Calculated properties

## BeSeO₄ (I4̄), temperature: 300
HSE06 results
component of the lattice thermal conductivity tensor along c at 300 K (DFT-HSE06, BTE): 11.93 W/(m K)

## C14H15NOS (Pc)
r2SCAN+rVV10 results
O-site V_zz: 14.9 ×10²¹ V/m²
electric field gradient asymmetry η at the oxygen nucleus: 0.62
magnitude of C_Q(O): 9.20 MHz
highest O NQR frequency: 2.59 MHz
N-site V_zz: -7.56 ×10²¹ V/m²
electric field gradient asymmetry η at the nitrogen nucleus: 0.31